Mo₂AlGe₃ [C2, monoclinic]; r2SCAN (remark: the magnetic order is undecided); total magnetic moment per atom 0.1 Bohr magnetons per atom
Ca₂LaFe₃O₈ [Pmc2₁, orthorhombic]; HSE06; largest absolute integrated magnetization in any Fe atomic sphere 3.93 μ_B; largest absolute integrated magnetization in any O atomic sphere 0.12 μ_B